First-principles data

## W-Fe-Pt compound WFe2Pt (space group P4/mmm, No. 123)
r2SCAN results
bare plasma frequency ω_pl: 4.02 eV
RMS Fermi velocity: 3.61 ×10⁵ m/s
resistivity–mean free path product (ρλ): 11.7 ×10⁻¹⁶ Ω m²
lowest Drude plasma frequency: 4.00 eV
largest intraband plasma frequency: 4.04 eV
resistivity × MFP along the best axis: 11.6 ×10⁻¹⁶ Ω m²